First-principles data

r2SCAN run on Sc4HfAl3 in P4/mmm finished: field gradient Vzz (Hf) = 11.8 ×10²¹ V/m², field gradient's asymmetry (Hf) = 0.00, quadrupole coupling size (Hf) = 961 MHz, highest NQR line (Hf) = 206 MHz
r²SCAN+U+rVV10 run on TiH2Cl3 in P6_3/mmc finished: energy of formation = -1.24 eV/atom
r²SCAN+rVV10 with HSE06 band edges run on cubic SrTiO3(100) grown on orthorhombic Sr3Sn2O7(100) finished: valence offset (film less substrate) = 0.387 eV, conduction offset (film less substrate) = -0.408 eV
r2SCAN run on Ba2ZnSi2O7 in C2/c, T = 600 K finished: lattice thermal conductivity (a) = 2.0 W/(m K), lattice thermal conductivity (b) = 1.5 W/(m K), lattice thermal conductivity (c) = 2.1 W/(m K)